Computed values

When Ba₃Pt₂As₄ (#12) is calculated with r2SCAN+rVV10, the maximum ρλ over the transport axes is 91.2 ×10⁻¹⁶ Ω m².
When Ba3Ir(CN)3 (P63/m) (at 300 K) is calculated with r2SCAN meta-GGA, the lattice thermal conductivity along the a axis within a single 100 nm grain is 1.0 W/mK and the lattice thermal conductivity κ_L of an individual 100 nm crystallite along the b axis is 1.0 W/mK.